Simulation summary

r²SCAN+rVV10 gives InZn3ScO6 (space group R3m) a unit cell volume (hexagonal axes) of 405.5 Å³ and a number of atoms in the cell of 33.
HSEsol predicts that TiNbAl (space group P63/mmc) has a conventional cell volume (Z = 2) of 97.22 Å³ and a volume per atom of 16.20 Å³.
DFT-r2SCAN gives PdH (space group R3m) a volume of the unit cell (hexagonal axes, 12 atoms) of 110.2 Å³ and a volume per atom of 9.180 Å³.
mBEEF predicts that WCa2O5 (space group C2) has a volume of the conventional unit cell (Z = 2) of 249.5 Å³ and a volume per atom of 15.59 Å³.
DFT-HSE06 predicts that PdInF3 (space group Pm-3m) has a volume of the conventional unit cell of 79.04 Å³, a number of formula units Z of 1 and a volume per atom of 15.81 Å³.
DFT-PBEsol predicts that ZnNiPtTi (space group I-4m2) has a volume of the conventional unit cell of 106.5 Å³ and a number of formula units Z of 2.
rev-vdW-DF2 gives Pb6S5Te (space group C2/m) a unit cell volume of 697.1 Å³ and a number of atoms in the cell of 24.
DFT-r2SCAN gives Al4P3As (space group R3m) a cell volume V (hexagonal axes) of 506.7 Å³, a number of atoms in the cell of 24 and a volume per atom of 21.11 Å³.
GAM gives Al2In3N4As (space group Imm2) a volume of the unit cell (20 atoms) of 323.1 Å³.
DFT-r2SCAN gives SrScAu2Ga2 (space group P-3m1) a cell volume of 129.8 Å³ and a number of atoms in the cell of 6.
WC gives LuHf2Zr (space group Pmm2) a volume of the conventional unit cell (Z = 1) of 91.48 Å³ and a volume per atom of 22.87 Å³.
optPBE-vdW predicts that PtMo (space group P-6m2) has a unit-cell volume (Z = 1) of 31.36 Å³.
r²SCAN+rVV10 gives CsCl-type TlI (space group Pm-3m) a unit cell volume (2 atoms) of 73.86 Å³.
DFT-r2SCAN predicts that Sc8Te (space group P-62m) has a unit cell volume of 220.1 Å³ and a number of formula units Z of 1.
DFT-PBEsol gives Ru2MoNb3 (space group P4/mmm) a conventional cell volume (6 atoms) of 94.34 Å³.
N12 predicts that AlCu (space group Cmcm) has a unit-cell volume of 108.2 Å³ and a number of formula units Z of 4.
rVV10 predicts that GaB2N2P (space group Amm2) has a unit cell volume (24 atoms) of 325.0 Å³ and a volume per atom of 13.54 Å³.
DFT-r2SCAN predicts that GaPb2SbSe5 (space group Pnma) has a volume of the conventional unit cell of 1054 Å³ and a number of atoms in the cell of 36.
DFT-r2SCAN predicts that D023 Al3Hf has a volume of the unit cell of 269.3 Å³ and a number of formula units Z of 4.
WC gives NaK3Se2O6 (space group P-3) a volume of the unit cell of 206.3 Å³ and a number of formula units Z of 1.
DFT-r2SCAN predicts that Sn2W3 (space group P-3m1) has a unit cell volume of 1846 Å³ and a number of formula units Z of 16.
DFT-r2SCAN gives K2LiAgPbO4 (space group Cm) a unit cell volume of 279.6 Å³, a number of formula units Z of 2 and a volume per atom of 15.54 Å³.
r²SCAN+U predicts that Mn4NiO8 (space group C2/m) has a unit-cell volume (26 atoms) of 291.5 Å³.
DFT-r2SCAN gives Cu2Zr3Hf (space group P4mm) a unit cell volume (6 atoms) of 114.7 Å³.